r2SCAN+rVV10 predicts that rhombohedral SiAs in R3m has a unit cell volume (hexagonal axes, Z = 6) of 274.1 Å³.

PBEsol predicts that hexagonal Ir<sub>4</sub>SiGe in P-6m2 has a cell volume of 83.28 Å³, a number of formula units Z of 1 and a volume per atom of 13.88 Å³.

MACE-MPA-0 (machine-learned potential) gives LuVIn in Fmm2 a volume of the unit cell of 258.4 Å³, a number of formula units Z of 4 and a volume per atom of 21.53 Å³.

r2SCAN gives Gd6FeTe2 in P-62m a unit cell volume (9 atoms) of 251.0 Å³.